When Ba4SrAu2O8 [I4/mmm] is calculated with r²SCAN, the electrons per atom (filled shells, Ba 5p) is 5.9, the band centre from the valence band top (filled shells, Ba 5p) is -11.03 eV, the electrons per atom (filled shells, Au 5d) is 8.8, the band centre from the valence band top (filled shells, Au 5d) is -4.30 eV, the electrons per atom (filled shells, O 2p) is 5.2 and the band centre from the valence band top (filled shells, O 2p) is -1.95 eV. When MgPd8P2 [C2/m, monoclinic] is calculated with r²SCAN, the plasma frequency is 3.98 eV, the rms Fermi velocity is 5.30 ×10⁵ m/s, the resistivity times mean free path is 17.5 ×10⁻¹⁶ Ω m², the lowest plasma frequency is 3.60 eV, the highest plasma frequency is 4.59 eV and the resistivity times mean free path along best axis is 13.6 ×10⁻¹⁶ Ω m². When K3NbO(AsO4)2 [Pnma, orthorhombic] is calculated with HSE, the calculated least direct gap is 5.01 eV and the calculated band gap with spin-orbit coupling is 5.00 eV. We ran r2SCAN+U on YCr2MoO6 [R3] and found that its nearest neighbours (Cr–O) is 1.96 Å, its nearest neighbours (Mo–O) is 2.12 Å and its nearest neighbours (Y–O) is 2.19 Å. When Sc6P2N [P21/c, monoclinic] is calculated with r²SCAN, the electrons per atom (filled shells, Sc 3d) is 1.8, the band centre from the Fermi level (filled shells, Sc 3d) is -1.82 eV, the electrons per atom (filled shells, P 3p) is 4.1, the band centre from the Fermi level (filled shells, P 3p) is -3.76 eV, the electrons per atom (filled shells, N 2p) is 4.2 and the band centre from the Fermi level (filled shells, N 2p) is -4.20 eV. We ran PET-MAD-S 1.6 (machine-learned potential) on Ba8Sb3AsH4 [I4mm] and found that its bulk modulus is 32 GPa. When Cs3Rb2Cl3F2 [I4/mmm] is calculated with r2SCAN+rVV10, the distance to the next valence band is 0.00 eV. We ran r²SCAN on Sr2PdSnO6 [P21/c, monoclinic] and found that its volume is 12.8 Å³/atom. When CaLaNi2Pt6B2 [Cmmm] is calculated with r²SCAN, the quadrupole coupling size (La) is 70.1 MHz, the highest NQR line (La) is 15.0 MHz, the field gradient Vzz (Ni) is -2.42 ×10²¹ V/m², the field gradient's asymmetry (Ni) is 0.58, the quadrupole coupling size (Ni) is 9.48 MHz and the highest NQR line (Ni) is 5.00 MHz. We ran r2SCAN+rVV10 and r2SCAN on Ba2InGaS5 [Cmc21, orthorhombic] and found that its electron Frohlich coupling is 2.27, its electron polaron binding is 63 meV, its electron polaron mass is 0.98 m_e, its hole Frohlich coupling is 2.89, its hole polaron binding is 82 meV and its hole polaron mass is 2.3 m_e. When CsLiSO3·2H2O [Cm, monoclinic] is calculated with r2SCAN shifted to the HSE06 gap, the refractive index at long wavelengths is 1.57, the electronic permittivity is 2.46, the refractive index at 589 nm is 1.58, the birefringence at long wavelengths is 0.031, the birefringence at 589 nm is 0.033 and the Abbe number is 55. When ZrSnSeS3 [Pmn21] is calculated with r2SCAN+rVV10, the rms displacement at 298 K (Zr, a) is 0.103 Å, the rms displacement at 298 K (Zr, b) is 0.106 Å, the rms displacement at 298 K (Zr, c) is 0.177 Å, the rms displacement at 298 K (Sn, a) is 0.087 Å, the rms displacement at 298 K (Sn, b) is 0.113 Å and the rms displacement at 298 K (Sn, c) is 0.174 Å. When the β-Ga2O3 (100)/NbRh interface is calculated with r²SCAN, the interface energy is -0.14 J/m². When hexagonal PuH3 [P63/mmc] is calculated with r2SCAN shifted to the HSE06 gap, the refractive index at long wavelengths is 2.96, the electronic permittivity is 8.78, the refractive index at 589 nm is 2.94, the birefringence at long wavelengths is 0.374, the birefringence at 589 nm is 0.378 and the onset of direct absorption at 1 per μm is 1.08 eV. We ran r2SCAN+U on Sr3MnFeO7 [I4mm] and found that its elastic constant (C11) is 268 GPa, its elastic constant (C12) is 80.5 GPa, its elastic constant (C13) is 88.0 GPa, its elastic constant (C33) is 252 GPa, its elastic constant (C44) is 81.1 GPa and its elastic constant (C66) is 105 GPa. When LaAlF6 [R-3m] is calculated with r²SCAN, the mean Bader basin volume (La) is 17.2 Å³, the mean Bader basin volume (Al) is 3.0 Å³ and the mean Bader basin volume (F) is 12.0 Å³.